DFT results

## ZnTi(BO3)2 in P21/c, Be on B's site
r²SCAN with HSE06 band edges results
0–0 transition energy for electron capture starting from charge state 0: 3.35 eV
lattice reorganization energy λ (e⁻ capture, initial q = 0): 1.27 eV
average phonon energy for electron capture in charge state 0: 69 meV
lower limit on the Huang–Rhys factor for electron capture by a center of charge 0: 18.4
classical NMP barrier (e⁻ capture, initial charge state 0): 0.85 eV
PL peak position for radiative electron capture by the 0 charge state: 2.08 eV

## Mg3Te2Se in No. 9, Vac(Se)
r²SCAN+rVV10 with HSE06 band edges results
remark: further charges may be stable
0–0 transition energy for electron capture starting from charge state +2: 1.67 eV
lattice reorganization energy λ (e⁻ capture, initial q = +2): 1.01 eV
average phonon energy for electron capture in charge state +2: 13 meV
lower limit on the Huang–Rhys factor for electron capture by a center of charge +2: 79.7
classical NMP barrier (e⁻ capture, initial charge state +2): 0.11 eV
PL peak position for radiative electron capture by the +2 charge state: 0.66 eV

## AsSe2 in No. 5, Vac(As), Wyckoff position 4c at (0.18, 0.91, 0.06)
r²SCAN+rVV10 with HSE06 band edges results
remark: From another starting structure this defect rearranged the whole cell, so a lower form exists, its energies are upper limits, and its levels may be wrong
E_ZPL (hole capture, initial charge 0): 1.04 eV
structural relaxation energy after a defect of charge 0 captures a hole: 0.72 eV
average phonon energy ⟨ħω⟩ for hole trapping at a defect of charge 0: 11 meV
Huang–Rhys factor S (lower bound, hole capture, q = 0): 67.9
classical barrier for nonradiative hole capture in charge state 0: 0.04 eV

## HfZrO4 in No. 65, La(Zr)
r²SCAN with HSE06 band edges results
0–0 transition energy for electron capture starting from charge state 0: 4.70 eV
lattice reorganization energy λ (e⁻ capture, initial q = 0): 1.30 eV
average phonon energy for electron capture in charge state 0: 51 meV
lower limit on the Huang–Rhys factor for electron capture by a center of charge 0: 25.7
classical NMP barrier (e⁻ capture, initial charge state 0): 2.22 eV
PL peak position for radiative electron capture by the 0 charge state: 3.40 eV

## Na2Ba2UO2S4 in No. 2, N(O)
r²SCAN with HSE06 band edges results
remark: further charges may be stable
0–0 transition energy for electron capture starting from charge state 0: 1.69 eV
lattice reorganization energy λ (e⁻ capture, initial q = 0): 0.52 eV
average phonon energy for electron capture in charge state 0: 29 meV
lower limit on the Huang–Rhys factor for electron capture by a center of charge 0: 18.1
classical NMP barrier (e⁻ capture, initial charge state 0): 0.66 eV
PL peak position for radiative electron capture by the 0 charge state: 1.17 eV

## wurtzite CdS, S(Cd)
HSE06 results
remark: further charges may be stable
0–0 transition energy for electron capture starting from charge state +1: 1.52 eV
lattice reorganization energy λ (e⁻ capture, initial q = +1): 0.54 eV
average phonon energy for electron capture in charge state +1: 23 meV
classical NMP barrier (e⁻ capture, initial charge state +1): 0.44 eV
PL peak position for radiative electron capture by the +1 charge state: 0.98 eV
300 K emission peak width (FWHM) for capture of a CBM electron by the +1 charge state: 0.41 eV

## GaVO4 in No. 12, Ga(i)
r²SCAN with HSE06 band edges results
E_ZPL (hole capture, initial charge +2): 2.12 eV
structural relaxation energy after a defect of charge +2 captures a hole: 0.76 eV
average phonon energy ⟨ħω⟩ for hole trapping at a defect of charge +2: 80 meV
Huang–Rhys factor S (lower bound, hole capture, q = +2): 9.4
classical barrier for nonradiative hole capture in charge state +2: 0.61 eV
luminescence band maximum for radiative capture of a hole by the defect with charge +2: 1.36 eV

## Hf3TiO8 in P-1, Cr on Hf's site, site 2i at 0.22 0.79 0.77
HSE06 results
0–0 transition energy for electron capture starting from charge state 0: 2.97 eV
lattice reorganization energy λ (e⁻ capture, initial q = 0): 1.21 eV
average phonon energy for electron capture in charge state 0: 79 meV
lower limit on the Huang–Rhys factor for electron capture by a center of charge 0: 15.2
classical NMP barrier (e⁻ capture, initial charge state 0): 0.65 eV
PL peak position for radiative electron capture by the 0 charge state: 1.77 eV